Simulation summary

r2SCAN predicts that orthorhombic HfSc2Te4 [#65] (+2% biaxial strain in the (001) plane, other dimensions held) has a lowest Γ-point phonon frequency excluding acoustic modes (imaginary reported as negative) of 30.21 cm^-1. r2SCAN predicts that monoclinic C3CdCsN3S3 [#14] has a shear modulus μ of 6.6 GPa, an elastic modulus of 16.6 GPa, a Poisson's ratio of 0.27, a ρ_calc of 2.81 g cm⁻³, an inverse volume compressibility of 11.2 GPa and a universal anisotropy of 1.6.